At the r²SCAN+rVV10 and r²SCAN level, BaAg2GeSe4 (I222) shows an elastic constant (C44) of 13.9 GPa, an elastic constant (C55) of 16.0 GPa and an elastic constant (C66) of 23.2 GPa.
According to r2SCAN, the Ba-Rh-Cu compound Ba$_{2}$Rh$_{2}$Cu (Immm) has an elastic constant (C44) of 12.4 GPa, an elastic constant (C55) of 6.1 GPa and an elastic constant (C66) of 18.5 GPa.
According to r²SCAN+rVV10, SnAgAsSe$_{3}$ (P2$_{1}$/m) has an elastic constant (C11) of 40.8 GPa, an elastic constant (C12) of 35.3 GPa, an elastic constant (C13) of 15.8 GPa, an elastic constant (C22) of 96.0 GPa, an elastic constant (C23) of 21.3 GPa and an elastic constant (C33) of 61.5 GPa.
At the r2SCAN level, ZrTa4Mo5 (P4/mmm) shows an elastic constant (C11) of 339 GPa, an elastic constant (C12) of 163 GPa, an elastic constant (C13) of 149 GPa, an elastic constant (C33) of 330 GPa, an elastic constant (C44) of 43.1 GPa and an elastic constant (C66) of 43.4 GPa.